{"formula": "MgLa₄Sr", "sg": "P4/mmm", "xc": "PBEsol", "unit-cell volume (6 atoms) [Å³]": 210.8, "volume per atom [Å³]": 35.14}
{"formula": "NaSbP₂", "sg": "Fd-3m", "xc": "PBE", "unit cell volume [Å³]": 1501, "number of formula units Z": 8}
{"formula": "VWGeSi₃", "sg": "Amm2", "xc": "HSE06", "unit-cell volume (Z = 2) [Å³]": 160.3}
{"formula": "WNbGe₂Si₂", "sg": "P4mm", "xc": "PBEsol", "unit cell volume [Å³]": 87.85, "number of formula units Z": 1}